DFT results

* yttrium indium aluminum nitride (YIn2AlN4) [I-4m2]: PBEsol volume of the unit cell (Z = 2) 194.3 Å³
* strontium indium tin germanide (Sr3In2SnGe) [Imm2]: HSE06 volume of the conventional unit cell 456.3 Å³, number of formula units Z 2
* C15 LuRh2 [Fd-3m]: rev-vdW-DF2 cell volume V (Z = 8) 408.7 Å³
* ScCu2Zn [Fm-3m]: PET-OMAD-S (machine-learned potential) volume of the conventional unit cell 225.6 Å³, number of atoms in the cell 16, volume per atom 14.10 Å³
* Ni-Al compound NiAl2 [Fm-3m]: r2SCAN unit cell volume 179.3 Å³, number of formula units Z 4
* RuO2 [P42/mnm]: PET-OMAD-S (machine-learned potential) unit cell volume 61.75 Å³, number of atoms in the cell 6, volume per atom 10.29 Å³
* Hf2PbSiO8 [Cmm2]: PBEsol volume of the conventional unit cell 276.8 Å³, number of formula units Z 2
* RbBaLaWO6 [F-43m]: r2SCAN cell volume V (40 atoms) 640.8 Å³, volume per atom 16.02 Å³
* lutetium cobalt manganese silicide (LuCoMnSi2) [I-4m2]: SevenNet-0 (machine-learned potential) cell volume 147.6 Å³, number of formula units Z 2
* cobalt zinc silicide (Co2ZnSi) [Fm-3m]: MACE-MPA-0 (machine-learned potential) cell volume (16 atoms) 179.0 Å³, volume per atom 11.19 Å³
* Ti-Ta-W compound TiTa2W [Fm-3m]: r2SCAN+rVV10 unit cell volume 271.2 Å³, number of atoms in the cell 16, volume per atom 16.95 Å³
* gadolinium copper germanide (GdCuGe) [P6_3/mmc]: r2SCAN unit cell volume (Z = 2) 117.5 Å³
* tetragonal AgGaS2: LDA conventional cell volume (16 atoms) 328.2 Å³
* InOOH-type ScO(OH): optB86b-vdW cell volume 75.68 Å³, number of atoms in the cell 8
* zirconium tungsten nitride (ZrWN2) [P-6]: SevenNet-l3i5 (machine-learned potential) unit-cell volume 143.3 Å³, number of formula units Z 3, volume per atom 11.95 Å³
* Be2Zn3Se3Te2 [R3m]: PBEsol unit cell volume (hexagonal axes, Z = 3) 667.9 Å³
* Li-Mg-Pd-Cd compound LiMgPdCd [F-43m]: PET-OMat-S (machine-learned potential) cell volume V 277.3 Å³, number of formula units Z 4
* Ni2Al5 [C2/m]: PBEsol volume of the unit cell 192.9 Å³, number of atoms in the cell 14
* NbWNiAl3 [R3m]: optB88-vdW volume of the conventional unit cell (hexagonal axes) 262.1 Å³, number of formula units Z 3, volume per atom 14.56 Å³
* SnHfS2Se2 [P3m1]: rVV10 cell volume 299.4 Å³, number of formula units Z 2, volume per atom 24.95 Å³
* Ca-In-Sn compound CaIn3Sn2 [Cmmm]: r2SCAN unit cell volume 320.3 Å³, number of atoms in the cell 12
* zirconium iridium arsenide (ZrIrAs) [P4/nmm]: HSE06 unit cell volume (Z = 2) 118.7 Å³
* beryllium telluride (BeTe) [F-43m]: CHGNet 0.3.0 (machine-learned potential) cell volume 180.1 Å³, number of formula units Z 4, volume per atom 22.52 Å³
* cesium uranium tungsten oxide (CsUWO6) [Imma]: r2SCAN+U volume of the unit cell (36 atoms) 630.0 Å³
* ordered Rb0.5Li0.5Cl [P4/nmm]: PET-MAD-S 1.6 (machine-learned potential) unit cell volume 208.8 Å³, number of atoms in the cell 8, volume per atom 26.10 Å³
* potassium vanadium nitride (KVN2) [I-42d]: PBE unit-cell volume 262.2 Å³, number of formula units Z 4
* D023 ZrAl3 [I4/mmm]: EAM (force field) conventional cell volume 295.6 Å³, number of atoms in the cell 16
* Rh21PdPt2 [Immm]: PBEsol unit cell volume 656.0 Å³, number of atoms in the cell 48
* Ga4B3N7 [R3m]: PET-OMAD-S (machine-learned potential) unit cell volume (hexagonal axes, 42 atoms) 376.9 Å³
* nickel platinum boride (Ni5PtB6) [Cm]: PET-OMat-S (machine-learned potential) conventional cell volume (24 atoms) 224.5 Å³
* CCl4 [Fdd2]: HSE06+D3 unit cell volume (Z = 8) 1178 Å³
* Rh-Cd-In compound Rh3Cd2In [P4/mmm]: PBEsol unit-cell volume (Z = 1) 95.96 Å³, volume per atom 15.99 Å³